Computed values

[DFT-r2SCAN] RuCo3Hf4 (space group I4/mmm, No. 139): ε′(633 nm) = 10, imaginary part of the relative permittivity at 633 nm = 14
[DFT-r2SCAN] La2Al2Ge2C (space group C2/m): ε′(633 nm) = 15, imaginary part of the relative permittivity at 633 nm = 17
[DFT-r2SCAN] Ga3In3PtGe2 (space group P-62m, No. 189): ε′(633 nm) = -25, imaginary part of the relative permittivity at 633 nm = 35
[DFT-r2SCAN] Zn11Gd3 (space group Immm, No. 71): ε′(633 nm) = -5.4, imaginary part of the relative permittivity at 633 nm = 21
[DFT-r2SCAN] Pt3Rh3Mo2 (space group P-6m2, No. 187): ε′(633 nm) = 6.4, imaginary part of the relative permittivity at 633 nm = 44
[DFT-r2SCAN] SnInNi2 (space group Pmmn, No. 59): ε′(633 nm) = -7.8, imaginary part of the relative permittivity at 633 nm = 11
[DFT-r2SCAN] Sn2In4Ba (space group P4_2/mnm, No. 136): ε′(633 nm) = -20, imaginary part of the relative permittivity at 633 nm = 27
[DFT-r2SCAN] Ru5V4Ta (space group P4/mmm, No. 123): ε′(633 nm) = 9.8, imaginary part of the relative permittivity at 633 nm = 37
[DFT-r2SCAN] ZnNi6Zr2 (space group C2/m, No. 12): ε′(633 nm) = -5.9, imaginary part of the relative permittivity at 633 nm = 20
[DFT-r2SCAN] Zr10GeSb6 (space group P-31m, No. 162): ε′(633 nm) = -0.24, imaginary part of the relative permittivity at 633 nm = 18
[DFT-r2SCAN] Ga2In2MgSr (space group P-3m1, No. 164): ε′(633 nm) = -16, imaginary part of the relative permittivity at 633 nm = 28
[DFT-r2SCAN] NbIr3Ga2 (space group P4/mmm): ε′(633 nm) = 8.1, imaginary part of the relative permittivity at 633 nm = 25
[DFT-r2SCAN] GaFeV4C2 (space group P-6m2, No. 187): ε′(633 nm) = -0.12, imaginary part of the relative permittivity at 633 nm = 25
[DFT-r2SCAN] AlGa2Y (space group Cmcm, No. 63): ε′(633 nm) = -2.0, imaginary part of the relative permittivity at 633 nm = 32
[DFT-r2SCAN] Ti3PtTe6 (space group R-3, No. 148): ε′(633 nm) = 3.7, imaginary part of the relative permittivity at 633 nm = 13
[DFT-r2SCAN] CoFe4 (space group R-3m, No. 166): ε′(633 nm) = -2.4, imaginary part of the relative permittivity at 633 nm = 20
[DFT-r2SCAN] Nb3Se4 (space group P63/m): ε′(633 nm) = 12, imaginary part of the relative permittivity at 633 nm = 10
[DFT-r2SCAN] Mn4VTa (space group F-43m, No. 216): ε′(633 nm) = 2.7, imaginary part of the relative permittivity at 633 nm = 30
[DFT-r2SCAN] NbTaC (space group Pnma, No. 62): ε′(633 nm) = 5.0, imaginary part of the relative permittivity at 633 nm = 23
[DFT-r2SCAN] Cu3Ni2Sr (space group P6/mmm, No. 191): ε′(633 nm) = -4.5, imaginary part of the relative permittivity at 633 nm = 14
[DFT-r2SCAN] Ga4RhRu2La (space group R-3m, No. 166): ε′(633 nm) = 1.0, imaginary part of the relative permittivity at 633 nm = 16
[DFT-r2SCAN] Ga3La2Ca (space group P4/mmm, No. 123): ε′(633 nm) = -7.6, imaginary part of the relative permittivity at 633 nm = 31
[r²SCAN+rVV10] RhSe (space group Cmcm, No. 63): ε′(633 nm) = 4.3, imaginary part of the relative permittivity at 633 nm = 10
[DFT-r2SCAN] TiPo (space group P6_3/mmc, No. 194): ε′(633 nm) = 7.2, imaginary part of the relative permittivity at 633 nm = 7.6